Formula	Space group	Theory	Remark	Result
La6BiP2Te3	C2/m	r2SCAN+rVV10	-	E_above_hull 18 meV/atom; cohesive energy (E_coh) 5.33 eV atom⁻¹; Fermi-level density of states 0.38 per eV per atom; bare electronic specific heat coefficient γ 10.7 mJ/(mol K²); mass density 6.42 g cm⁻³; DFT+SOC formation energy -1.786 eV atom⁻¹
Al2Rh2La	#139	r2SCAN meta-GGA	-	E_above_hull 65 meV/atom; cohesive energy (E_coh) 5.32 eV atom⁻¹; Fermi-level density of states 0.45 per eV per atom; bare electronic specific heat coefficient γ 5.35 mJ/(mol K²); mass density 6.99 g cm⁻³
CdNi2Pr2	#127	r2SCAN meta-GGA	-	E_above_hull 22 meV/atom; Fermi-level density of states 0.63 per eV per atom; bare electronic specific heat coefficient γ 7.40 mJ/(mol K²); mass density 7.78 g cm⁻³
In2Pt3Pd2	#12	r2SCAN meta-GGA	-	E_above_hull 74 meV/atom; cohesive energy (E_coh) 4.71 eV atom⁻¹; Fermi-level density of states 0.50 per eV per atom; bare electronic specific heat coefficient γ 8.19 mJ/(mol K²); mass density 14.85 g cm⁻³; DFT+SOC formation energy -0.401 eV atom⁻¹
RuHfCaO6	#163	r2SCAN meta-GGA	-	E_above_hull 115 meV/atom; cohesive energy (E_coh) 5.90 eV atom⁻¹; Fermi-level density of states 0.47 per eV per atom; bare electronic specific heat coefficient γ 9.99 mJ/(mol K²); mass density 5.84 g cm⁻³; DFT+SOC formation energy -2.365 eV atom⁻¹
Ba2Zn3Ge	Fmmm	r2SCAN meta-GGA	-	E_above_hull 58 meV/atom; cohesive energy (E_coh) 2.44 eV atom⁻¹; Fermi-level density of states 0.37 per eV per atom; bare electronic specific heat coefficient γ 5.28 mJ/(mol K²); mass density 5.36 g cm⁻³
Rh3PtB2	Pm	r2SCAN meta-GGA	-	E_above_hull 18 meV/atom; cohesive energy (E_coh) 6.06 eV atom⁻¹; Fermi-level density of states 0.61 per eV per atom; bare electronic specific heat coefficient γ 8.58 mJ/(mol K²); mass density 11.96 g cm⁻³; DFT+SOC formation energy -0.318 eV atom⁻¹
La2Li2Ge3	#63	r2SCAN meta-GGA	-	E_above_hull 0.0 meV/atom; cohesive energy (E_coh) 4.05 eV atom⁻¹; Fermi-level density of states 0.16 per eV per atom; bare electronic specific heat coefficient γ 2.59 mJ/(mol K²); mass density 5.56 g cm⁻³
MgAg4F7	#12	r2SCAN meta-GGA	-	E_above_hull 46 meV/atom; cohesive energy (E_coh) 3.45 eV atom⁻¹; Fermi-level density of states 0.37 per eV per atom; bare electronic specific heat coefficient γ 10.4 mJ/(mol K²); mass density 6.17 g cm⁻³
PdSmSb	#194	r2SCAN meta-GGA	4f levels left out	E_above_hull 73 meV/atom; Fermi-level density of states 0.31 per eV per atom; bare electronic specific heat coefficient γ 2.22 mJ/(mol K²); mass density 8.84 g cm⁻³; DFT+SOC formation energy -1.173 eV atom⁻¹
La2Au5Al8Si2	Cmmm	r2SCAN meta-GGA	-	E_above_hull 1 meV/atom; cohesive energy (E_coh) 4.38 eV atom⁻¹; Fermi-level density of states 0.35 per eV per atom; bare electronic specific heat coefficient γ 14.1 mJ/(mol K²); mass density 7.69 g cm⁻³; DFT+SOC formation energy -0.705 eV atom⁻¹
TiVAs2	P-3m1	r2SCAN meta-GGA	-	E_above_hull 6 meV/atom; cohesive energy (E_coh) 4.63 eV atom⁻¹; Fermi-level density of states 0.53 per eV per atom; bare electronic specific heat coefficient γ 5.00 mJ/(mol K²); mass density 5.98 g cm⁻³